## cubic TlNiCl₃ (thallium nickel chloride) (space group Pm-3m)
PBE0 results
unit cell volume (Z = 1): 114.7 Å³

## monoclinic CdSn₂O₂Br₂ (space group C2/m)
LDA results
unit cell volume (Z = 2): 289.6 Å³

## PbSc7In7TiF48 (space group P1)
r²SCAN0 results
unit cell volume: 1009 Å³
number of atoms in the cell: 64

## hexagonal intermetallic NbSn (space group P6₃/mmc)
r²SCAN results
unit cell volume: 92.40 Å³
number of atoms in the cell: 4

## orthorhombic LaLuTeO₆ (space group P2₁2₁2₁)
r²SCAN results
unit cell volume (36 atoms): 504.7 Å³
volume per atom: 14.02 Å³

## YGaMoO6 (space group Pna21)
r²SCAN results
unit cell volume: 409.0 Å³
number of formula units Z: 4

## V3Te4 (space group C2/m)
PBEsol results
unit cell volume (Z = 2): 295.0 Å³
volume per atom: 21.07 Å³

## InAsS4 (space group I-4)
LDA results
unit cell volume (12 atoms): 283.0 Å³